Computed values

a calculation of effective masses (r2SCAN on HSE06+D3's structure, without spin-orbit coupling) run on β-CuI (P-3m1) finished: hole mass in the lightest direction = 1.96 mₑ, hole mass in the heaviest direction = 2.33 mₑ, holes' distance to the next band at their edge = 0.00 eV, electrons' least distance to the next band, among the states near their edge = 1.07 eV, holes' least distance to the next band, among the states near their edge = 0.00 eV [expt.: CuI (γ, F-43m): hole mass 1.4 m_e]
a calculation of effective masses (r2SCAN on HSE06's structure, without spin-orbit coupling) run on SrZnO₂ (I-42d) finished: hole mass in the lightest direction = 1.09 mₑ, hole mass in the heaviest direction = 3.38 mₑ, holes' distance to the next band at their edge = 0.71 eV, electrons' least distance to the next band, among the states near their edge = 2.57 eV, holes' least distance to the next band, among the states near their edge = 0.64 eV
a calculation of effective masses (r2SCAN on HSE06+D3's structure, without spin-orbit coupling) run on ZrICl (P2₁/m) finished: hole mass in the lightest direction = 0.59 mₑ, hole mass in the heaviest direction = 1.50 mₑ, density-of-states mass of the holes = 1.38 mₑ, holes' distance to the next band at their edge = 0.77 eV, holes' least distance to the next band, among the states near their edge = 0.60 eV
a calculation of effective masses (r2SCAN on HSE06+D3's structure, without spin-orbit coupling) run on InOCl (Pmmn) finished: hole mass in the lightest direction = 0.75 mₑ, hole mass in the heaviest direction = 14.39 mₑ, holes' distance to the next band at their edge = 0.00 eV, electrons' least distance to the next band, among the states near their edge = 2.57 eV, holes' least distance to the next band, among the states near their edge = 0.00 eV
a calculation of effective masses (r2SCAN on HSE06's structure, without spin-orbit coupling) run on AcGaO₃ (Pm-3m) finished: hole mass in the lightest direction = 1.30 mₑ, hole mass in the heaviest direction = 1.30 mₑ, holes' distance to the next band at their edge = 1.04 eV, electrons' least distance to the next band, among the states near their edge = 0.58 eV, holes' least distance to the next band, among the states near their edge = 0.00 eV
a calculation of effective masses (r2SCAN on HSE06+D3's structure, without spin-orbit coupling) run on ordered TeI₀.₅Cl₀.₅ (C2/m) finished: hole mass in the lightest direction = 0.71 mₑ, hole mass in the heaviest direction = 1.71 mₑ, holes' distance to the next band at their edge = 0.21 eV, electrons' least distance to the next band, among the states near their edge = 0.32 eV, holes' least distance to the next band, among the states near their edge = 0.00 eV, mean mass of the heavier carrier in r2SCAN = 1.14 mₑ
r2SCAN+D4 run on Hf₂NbHS₆ (R3m) finished: hole mass in the lightest direction = 0.34 mₑ, holes' distance to the next band at their edge = 0.00 eV, mean hole mass within the layers = 0.34 mₑ
a calculation of effective masses (r2SCAN on LDA's structure, without spin-orbit coupling) run on YCuOSe (P4/nmm) finished: hole mass in the lightest direction = 0.60 mₑ, hole mass in the heaviest direction = 2.14 mₑ, density-of-states mass of the holes = 2.16 mₑ, holes' distance to the next band at their edge = 0.00 eV, holes' least distance to the next band, among the states near their edge = 0.00 eV, mean mass of the heavier carrier = 0.79 mₑ
a calculation of effective masses (r2SCAN on HSE06's structure, without spin-orbit coupling) run on TlAgS (Pnma) finished: hole mass in the lightest direction = 0.56 mₑ, hole mass in the heaviest direction = 2.53 mₑ, holes' distance to the next band at their edge = 0.11 eV, electrons' least distance to the next band, among the states near their edge = 0.44 eV, holes' least distance to the next band, among the states near their edge = 0.05 eV, mean mass of the heavier carrier in r2SCAN = 0.79 mₑ
a calculation of effective masses (r2SCAN on HSE06's structure, without spin-orbit coupling) run on chalcopyrite AgInS2 (I-42d) finished: hole mass in the lightest direction = 0.574 mₑ, hole mass in the heaviest direction = 1.148 mₑ, holes' distance to the next band at their edge = 0.18 eV, mean mass of the heavier carrier = 0.86 mₑ
a calculation of effective masses (r2SCAN on HSE06+D3's structure, without spin-orbit coupling) run on ZrCl₄ (P2/c) finished: hole mass in the lightest direction = 1.80 mₑ, hole mass in the heaviest direction = 37.18 mₑ, density-of-states mass of the holes = 5.73 mₑ, holes' distance to the next band at their edge = 0.04 eV, holes' least distance to the next band, among the states near their edge = 0.00 eV
a calculation of effective masses (r2SCAN on HSE06's structure, without spin-orbit coupling) run on thortveitite-type In₂Ge₂O₇ finished: hole mass in the lightest direction = 1.53 mₑ, hole mass in the heaviest direction = 7.94 mₑ, holes' distance to the next band at their edge = 0.38 eV, electrons' least distance to the next band, among the states near their edge = 4.47 eV, holes' least distance to the next band, among the states near their edge = 0.02 eV